Simulation summary

Within GFN1-xTB (tight binding), Ga4AlInN6 (#65) (+0.8% uniaxial strain along [001]) is found to have a ΔE vs. the undeformed cell of 0.456 meV per atom and a longitudinal stress in uniaxial tension (+) or compression (−) of 1.476 GPa. Sr2FeScAsO3 (#129) was studied in r²SCAN, where its m_e* equals 1.50 m₀. Sb4S3SeTe2 (#160) (+5.4% shear strain between [11-20] and [1-100]) was studied in rVV10, where its lowest q = 0 optical phonon frequency ν_opt (minus sign if imaginary) equals 16.27 cm⁻¹. Within r2SCAN+rVV10, Fr2TeSe8 (#2) is found to have an energy above the ground-state hull of 47 meV per atom, a density of 5.21 g/cm^3 and a formation enthalpy with spin-orbit coupling of -0.432 eV/atom. Bi5O2S5 (#12) was studied in r²SCAN, where its elastic constant C11 equals 64.9 GPa, its elastic constant C12 equals 42.6 GPa, its elastic constant C13 equals 19.2 GPa, its elastic constant C22 equals 104 GPa, its elastic constant C23 equals 23.0 GPa and its elastic constant C33 equals 77.5 GPa. Within r²SCAN, CaTiO3 (#33) is found to have a r2SCAN electronic dielectric constant of 5.33. As measured, CaTiO3 (Pnma) has an electronic permittivity of 6 (square of refractive index). ScRu3Sn2 (#164) was studied in r²SCAN, where its ħω_p (intraband, unscreened) equals 3.23 eV, its smallest principal Drude plasma energy ħω_p equals 2.09 eV, its lowest plasmon excitation energy equals 19.35 eV, its solar absorptivity of the opaque material equals 52 %, its daylight transmittance of a 10 nm film equals 26 % and its spectral extent of optical hyperbolicity equals 0.00 eV. B1 LaSb was studied in HSEsol, where its formation energy equals -1.51 eV/atom. As measured, it has a formation enthalpy of -70.8 kcal/mol (NaCl type). Within r2SCAN+U+rVV10, BiFe3O6 (#14) is found to have a formation energy of -1.59 eV/atom. Cd5Al2 (#139) (at 2.5 GPa) was studied in LDA, where its mean atomic volume equals 19.0 Å³ per atom. Hf2IrAl3 (P63/mmc) was studied in r²SCAN, where its theoretical E_g (with SOC) equals 0.00 eV. Within r2SCAN with HSE06 band edges, Ce on Ge's site in Be2GeSiAs4 (I-4) (in the growth that favours it most) is found to have a formation energy at the VBM for charge state +2 of 3.66 eV, a formation energy at the VBM for charge state +1 of 3.19 eV, a formation energy at the VBM for charge state 0 of 3.13 eV, a formation energy at the VBM for charge state -1 of 3.82 eV and a formation energy at the VBM for charge state -2 of 5.82 eV. Within r²SCAN, SnB4O7 (Pmn21) (at 300 K) is found to have a κ_ph of 6.8 W/m·K, an isotopically pure lattice thermal conductivity of 7.0 W/m·K, a polycrystalline lattice thermal conductivity (100 nm grain size) of 5.3 W/m·K, a thermal diffusivity α (lattice only) of 2.7 mm²/s, a constant-volume heat capacity of 2.53 MJ/(m³ K) and a specific-heat-weighted anharmonic phonon linewidth in percent of frequency of 1.1. Within r²SCAN, Ca3Pt7Ga2 (#166) is found to have an interband imaginary permittivity ε″ at 0.5 eV of 66, an interband imaginary permittivity ε″ at 0.75 eV of 55, an interband imaginary permittivity ε″ at 1 eV of 53, an interband imaginary permittivity ε″ at 1.25 eV of 44, an interband imaginary permittivity ε″ at 1.5 eV of 27 and an interband imaginary permittivity ε″ at 2 eV of 20. Au8Ga (I4/mmm) was studied in r²SCAN, where its CIELAB lightness equals 85, its CIELAB red-green coordinate a* equals 8, its CIE 1976 b* coordinate equals 17 and its chroma in the CIE L*a*b* colour space equals 19. Within r2SCAN+U, Tl2NiHfO6 (#146) is found to have a density of states effective mass for electrons of 0.30 m₀, an effective density of states for electrons at T = 300 K of 4.1e+18 per cm³, a separation between the lowest conduction band and the next one of the same spin of 1.62 eV, a hole eff. mass of 3.1 m₀, a hole density-of-states effective mass of 3.8 m₀ and a hole effective density of states (Nv) at 300 K of 1.9e+20 per cm³. Within r2SCAN+SOC, electron transport in Ag3BiS3 (#161) (remark: The undoped crystal's own electrons and holes change the coefficient by 10 μV/K or more up to 10¹⁹ per cm³ at 900 K, and the second set's often at heavier doping and lower temperature too. Those values hang on the gap, and on giving electrons and holes the same relaxation time. r2SCAN usually makes a gap too narrow. HSE06 gives these bands a gap of 1.28 eV) is found to have a Seebeck coefficient α for a doping density of 1e+18/cm³ at 300 K of -534 uV/K, a Seebeck coefficient α for a doping density of 1e+19/cm³ at 300 K of -337 uV/K, a Seebeck coefficient α for a doping density of 1e+20/cm³ at 300 K of -152 uV/K and a Seebeck coefficient α for a doping density of 1e+21/cm³ at 300 K of -38 uV/K. CaCuSb(0001) (#194) (outermost layer half a layer of Ca, subsurface CuSb) was studied in r²SCAN, where its surface formation energy equals 0.91 J/m2. NiAs-type FeSb (#194) was studied in r²SCAN, where its mean atomic volume equals 18.5 Å³ per atom. CoNi5Cu2 (#139) was studied in r2SCAN+SOC, where its local orbital moment on Co for spin quantisation along the c axis equals 0.092 μB and its μ_orb of Co (spins ∥ a) equals 0.076 μB. Within r2SCAN+rVV10 and r2SCAN, POF (#4) is found to have a Fröhlich α (holes) of 2.03, an E_b (hole polaron) of 187 meV, a m_pol (holes) of 2.2 m₀ and a mean polar LO phonon energy of 89 meV. Within r2SCAN+U, Na3Li2Cu3Ti4O12 (#189) is found to have a density of 4.21 g/cm^3 and a decomposition energy (negative if stable) of 8 meV per atom. BiScO4 (P4/m) was studied in HSE06, where its theoretical energy band gap equals 2.37 eV. Electron transport in BeCdGe2P4 (#82) was studied in HSE06+SOC, where its (S²σ/τ)_max at T = 300 K equals 16 ×10¹⁰ W/(m K² s), its (S²σ/τ)_max at T = 600 K equals 57 ×10¹⁰ W/(m K² s) and its (S²σ/τ)_max at T = 900 K equals 100 ×10¹⁰ W/(m K² s).